DFT results

[HISS] rutile RuO2, biaxial ε∥ = -2.25%, (001) plane: lowest optical phonon at the zone centre (negative if imaginary) = 193.1 cm⁻¹
[DFT (PBEsol)] Cd3MgO4 (P-43m, cubic), -1.5% [110] uniaxial strain: lowest optical phonon at the zone centre (negative if imaginary) = 74.68 cm⁻¹
[DFT (r2SCAN)] Al3SeS (P2/m, monoclinic): lowest optical phonon at the zone centre (negative if imaginary) = -125.2 cm⁻¹
[PET-OMAD-S (machine-learned potential)] W4TaAl (Cmmm, orthorhombic): lowest optical phonon at the zone centre (negative if imaginary) = 119.0 cm⁻¹
[SevenNet-0 (machine-learned potential)] Cr5V3 (P4/mmm, tetragonal): lowest optical phonon at the zone centre (negative if imaginary) = -39.73 cm⁻¹
[DFT (r2SCAN)] PbZn4Te2Se3 (Cm): lowest optical phonon at the zone centre (negative if imaginary) = 33.55 cm⁻¹, mean electronic relative permittivity = 7.700, long-wavelength refractive index (mean over directions) = 2.775
[DFT (r2SCAN)] Sn2AgYS4 (P2/m, monoclinic): lowest optical phonon at the zone centre (negative if imaginary) = -50.83 cm⁻¹
[r²SCAN+D3(BJ)] cinnabar (HgS), biaxial ε∥ = +1.6%, (11-20) plane: lowest optical phonon at the zone centre (negative if imaginary) = 35.61 cm⁻¹